DFT results

## Ca₂Ni₃Cu₄ (space group Fmmm, No. 69)
r2SCAN meta-GGA results
ħω_p: 3.78 eV
Fermi velocity vF (rms): 4.23 ×10⁵ m/s
ρ·λ: 15.2 ×10⁻¹⁶ Ω m²
ωp,min: 3.68 eV
largest principal plasma frequency: 3.94 eV
ρ × λ (best axis): 13.5 ×10⁻¹⁶ Ω m²

## CaPd₄Cu₂ (space group I4/mmm, No. 139)
r2SCAN meta-GGA results
ħω_p: 4.01 eV
Fermi velocity vF (rms): 5.56 ×10⁵ m/s
ρ·λ: 17.7 ×10⁻¹⁶ Ω m²
ωp,min: 3.61 eV
largest principal plasma frequency: 4.71 eV
ρ × λ (best axis): 12.8 ×10⁻¹⁶ Ω m²